Computed values

| formula | symmetry | method | result |
|---|---|---|---|
| Ta₂S₃ | P6₃/mmc | r²SCAN | volume of the conventional unit cell (10 atoms) 182.5 Å³ |
| Sr₂ZrNbO₆ | P4/mmm | r²SCAN | volume of the conventional unit cell (Z = 1) 137.4 Å³ |
| ordered Li₃Sb₀.₅As₀.₅ | I4₁/amd | r²SCAN | conventional cell volume (32 atoms) 510.4 Å³ |
| LaTaNbIr₂ | F222 | GGA-PBEsol | volume of the unit cell 415.1 Å³; number of formula units Z 4; volume per atom 20.76 Å³ |
| In₆AlAs₆Sb | R3m | r²SCAN | unit cell volume (hexagonal axes, 42 atoms) 1201 Å³ |
| Na₁₂MgZn₁₂In₄Ge₁₆ | I4̄3m | r²SCAN | cell volume 1930 Å³; number of formula units Z 2 |
| ZnAlGaSe₃Te | P1 | SevenNet-l3i5 (machine-learned potential) | volume of the unit cell (Z = 1) 187.3 Å³ |
| Cd8PbGe7P16 | I-4 | r2SCANh | unit cell volume 1462 Å³; number of atoms in the cell 64; volume per atom 22.84 Å³ |